Calculated properties

Crystal & Space group & System & Functional & Remark & Result \\
\hline
intermetallic Sc6Ni16Al7 & Fm-3m & - & r²SCAN & - & plasma frequency 3.14 eV; square root of the mean-square Fermi velocity 2.62 ×10⁵ m/s; ρλ 14.3 ×10⁻¹⁶ Ω m² \\
aluminum tin sulfide (AlSnS2) & P3m1 & - & r²SCAN+rVV10 & - & ħω_p (intraband, unscreened) 3.88 eV; unscreened plasma energy (minimum over polarisation directions) 1.64 eV; lowest bulk plasmon energy 18.11 eV; interband transition threshold 0.73 eV; solar absorptance at zero transmittance 56 % \\
cesium mercury selenide (Cs2Hg3Se4) & Ibam & (010) surface plane & r²SCAN+rVV10 & - & surface energy γ 0.26 J/m^2 \\
tantalum niobium germanide (TaNb14Ge) & P4/mmm & - & r²SCAN & - & small-sphere absorption in water over the 400–700 nm range 13 μm²/μm³; small-sphere absorption in water over the 700–1350 nm range 3.6 μm²/μm³ \\
cadmium gallium tin arsenide (CdGa2SnAs4) & I-42m & - & r²SCAN with spin–orbit coupling & The undoped crystal's own electrons and holes change the coefficient by 10 μV/K or more up to 10¹⁹ per cm³ at 600 K and up to 10¹⁹ at 900 K, and the second set's often at heavier doping and lower temperature too. Those values, of which some even have their sign reversed, hang on the gap, and on giving electrons and holes the same relaxation time. r2SCAN usually makes a gap too narrow. HSE06 gives these bands a gap of 0.57 eV & Sa (undoped, 300 K) -288 μV K⁻¹; Sa (undoped, 600 K) -150 μV K⁻¹; Sa (undoped, 900 K) -107 μV K⁻¹; Seebeck tensor component Scc at room temperature without doping -293 μV K⁻¹; Seebeck tensor component Scc at 600 K without doping -150 μV K⁻¹; Seebeck tensor component Scc at 900 K without doping -106 μV K⁻¹ \\
cesium selenide (CsSe3) & P-1 & - & PET-OMat-S (machine-learned potential) & - & ΔEf -0.56 eV/atom \\
intermetallic CdPdAu6 & I4/mmm & pressure: 4 GPa & r²SCAN+SOC & - & cell volume per atom 16.8 Å³ per atom \\
Cd4Bi2O & I4/mmm & on the lattice of Ca4Bi2O & r²SCAN+rVV10 & - & computed energy gap 0.00 eV \\